Calculated properties

We ran r2SCAN+U on BiCu$_2$O$_3$ in C2/m, No. 12 and found that its oxygen 2p occupation number per atom is 5.1 and its occupied O 2p band center relative to the Fermi level is -4.05 eV.
When FeLi$_4$O$_6$Te in C2, No. 5 is calculated with r2SCAN+U, the oxygen 2p occupation number per atom is 5.2 and the occupied O 2p band centre relative to the VBM is -4.17 eV.
When LaCu6Al6 in Immm is calculated with r2SCAN, the aluminum 3p occupation number per atom is 2.4 and the occupied Al 3p band center relative to the Fermi level is -3.76 eV.
When RhZn$_3$ in I4/mmm, No. 139 is calculated with r2SCAN, the rhodium 4d occupation number per atom is 8.9, the occupied Rh 4d band center relative to the Fermi level is -2.31 eV, the zinc 3d occupation number per atom is 10 and the occupied Zn 3d band center relative to the Fermi level is -7.44 eV.
We ran r2SCAN on Al$_4$Gd$_4$O$_{11}$ in Pm, No. 6 and found that its gadolinium 5d occupation number per atom is 1.3, its occupied Gd 5d band centre relative to the VBM is -5.66 eV, its gadolinium 4f occupation number per atom is 7.1, its occupied Gd 4f band centre relative to the VBM is -5.68 eV, its aluminum 3p occupation number per atom is 0.8 and its occupied Al 3p band centre relative to the VBM is -6.45 eV.
We ran r2SCAN on SbScY in P4/nmm, No. 129 and found that its yttrium 4d occupation number per atom is 2.2, its occupied Y 4d band center relative to the Fermi level is -1.90 eV, its scandium 3d occupation number per atom is 1.9, its occupied Sc 3d band center relative to the Fermi level is -1.26 eV, its antimony 5s occupation number per atom is 1.5 and its occupied Sb 5s band center relative to the Fermi level is -9.97 eV.
We ran r2SCAN on AgBi5Nb4O18 in Cm and found that its silver 4d occupation number per atom is 9.9, its occupied Ag 4d band centre relative to the VBM is -1.09 eV, its bismuth 6s occupation number per atom is 1.8, its occupied Bi 6s band centre relative to the VBM is -8.51 eV, its bismuth 6p occupation number per atom is 1.3 and its occupied Bi 6p band centre relative to the VBM is -3.98 eV.
When Ga$_3$MgPd$_4$Y$_2$ in P$\bar{4}$m2, No. 115 is calculated with r2SCAN, the yttrium 4d occupation number per atom is 1.9, the occupied Y 4d band center relative to the Fermi level is -2.43 eV, the palladium 4d occupation number per atom is 9.3, the occupied Pd 4d band center relative to the Fermi level is -3.58 eV, the gallium 4s occupation number per atom is 1.3 and the occupied Ga 4s band center relative to the Fermi level is -6.80 eV.
When Y5Sn3C in P63/mcm is calculated with r2SCAN, the yttrium 4d occupation number per atom is 2.0, the tin 5s occupation number per atom is 1.4, the occupied Sn 5s band center relative to the Fermi level is -7.25 eV, the tin 5p occupation number per atom is 3.2, the occupied Sn 5p band center relative to the Fermi level is -1.89 eV and the carbon 2p occupation number per atom is 3.3.
We ran r2SCAN on CaZnSi in Pnma and found that its zinc 3d occupation number per atom is 10, its occupied Zn 3d band center relative to the Fermi level is -7.97 eV, its silicon 3p occupation number per atom is 4.2 and its occupied Si 3p band center relative to the Fermi level is -2.71 eV.
When CuGa$_4$Ir$_3$Y$_2$ in P$\bar{4}$m2, No. 115 is calculated with r2SCAN, the yttrium 4d occupation number per atom is 1.9, the occupied Y 4d band center relative to the Fermi level is -2.94 eV, the iridium 5d occupation number per atom is 8.1, the occupied Ir 5d band center relative to the Fermi level is -2.80 eV, the copper 3d occupation number per atom is 9.7 and the occupied Cu 3d band center relative to the Fermi level is -3.39 eV.
When CsO$_{18}$P$_6$VZn in P1, No. 1 is calculated with r2SCAN+U, the phosphorus 3p occupation number per atom is 1.0, the occupied P 3p band centre relative to the VBM is -6.66 eV, the oxygen 2p occupation number per atom is 4.8 and the occupied O 2p band centre relative to the VBM is -4.33 eV.
We ran r2SCAN+rVV10 on Ce$_2$Se$_6$Tl$_3$V in C2/m, No. 12 and found that its thallium 6s occupation number per atom is 1.9, its occupied Tl 6s band center relative to the Fermi level is -4.94 eV, its thallium 6p occupation number per atom is 1.0 and its cerium 5d occupation number per atom is 1.9.
When Cr$_3$NbO$_{24}$P$_6$ in R3, No. 146 is calculated with r2SCAN+U, the chromium 3d occupation number per atom is 3.9, the occupied Cr 3d band centre relative to the VBM is -3.58 eV, the niobium 4d occupation number per atom is 2.5, the occupied Nb 4d band centre relative to the VBM is -5.13 eV, the phosphorus 3p occupation number per atom is 1.0 and the occupied P 3p band centre relative to the VBM is -5.60 eV.
When Hf$_6$In$_5$Zn in Cmmm, No. 65 is calculated with r2SCAN, the indium 5p occupation number per atom is 2.4 and the occupied In 5p band center relative to the Fermi level is -3.10 eV.
We ran r2SCAN on Al$_5$HfIr in P4/mmm, No. 123 and found that its hafnium 5d occupation number per atom is 3.5, its occupied Hf 5d band center relative to the Fermi level is -2.94 eV, its iridium 5d occupation number per atom is 8.3, its occupied Ir 5d band center relative to the Fermi level is -4.04 eV, its aluminum 3p occupation number per atom is 2.1 and its occupied Al 3p band center relative to the Fermi level is -4.21 eV.
When Ba$_{11}$Sr$_3$ in Immm, No. 71 is calculated with r2SCAN, the barium 5p occupation number per atom is 6.0 and the occupied Ba 5p band center relative to the Fermi level is -14.74 eV.
When C$_2$O$_6$RhTl in R$\bar{3}$, No. 148 is calculated with r2SCAN, the thallium 6s occupation number per atom is 1.9, the occupied Tl 6s band centre relative to the VBM is -3.37 eV, the thallium 6p occupation number per atom is 0.5, the occupied Tl 6p band centre relative to the VBM is -4.57 eV, the rhodium 4d occupation number per atom is 7.3 and the occupied Rh 4d band centre relative to the VBM is -1.94 eV.
We ran r2SCAN on GaMg$_2$RuSr in P4/mmm, No. 123 and found that its ruthenium 4d occupation number per atom is 8.1, its occupied Ru 4d band center relative to the Fermi level is -1.80 eV, its gallium 4s occupation number per atom is 1.5, its occupied Ga 4s band center relative to the Fermi level is -5.91 eV, its gallium 4p occupation number per atom is 2.8 and its occupied Ga 4p band center relative to the Fermi level is -1.96 eV.
We ran r2SCAN on AuBa$_2$Pd$_2$ in Immm, No. 71 and found that its barium 5p occupation number per atom is 6.0, its occupied Ba 5p band center relative to the Fermi level is -14.15 eV, its palladium 4d occupation number per atom is 9.6, its occupied Pd 4d band center relative to the Fermi level is -2.66 eV, its gold 5d occupation number per atom is 9.8 and its occupied Au 5d band center relative to the Fermi level is -4.64 eV.
We ran r2SCAN+rVV10 on AsGeP in P1, No. 1 and found that its arsenic 4p occupation number per atom is 3.2, its occupied As 4p band centre relative to the VBM is -3.85 eV, its phosphorus 3p occupation number per atom is 3.4 and its occupied P 3p band centre relative to the VBM is -4.39 eV.
We ran r2SCAN on AuMnPd$_2$ in P4/mmm, No. 123 and found that its manganese 3d occupation number per atom is 5.4, its occupied Mn 3d band center relative to the Fermi level is -3.04 eV, its palladium 4d occupation number per atom is 9.4, its occupied Pd 4d band center relative to the Fermi level is -2.48 eV, its gold 5d occupation number per atom is 9.7 and its occupied Au 5d band center relative to the Fermi level is -4.47 eV.
When Ge$_2$Mn$_6$N in P$\bar{4}$m2, No. 115 is calculated with r2SCAN, the nitrogen 2p occupation number per atom is 4.4 and the occupied N 2p band center relative to the Fermi level is -6.12 eV.
When C$_{14}$H$_{18}$Br$_2$HgN$_2$ in P$\bar{1}$, No. 2 is calculated with r2SCAN+rVV10, the nitrogen 2p occupation number per atom is 3.4, the occupied N 2p band centre relative to the VBM is -3.48 eV, the hydrogen 1s occupation number per atom is 0.7, the occupied H 1s band centre relative to the VBM is -4.67 eV, the mercury 5d occupation number per atom is 9.9 and the occupied Hg 5d band centre relative to the VBM is -5.07 eV.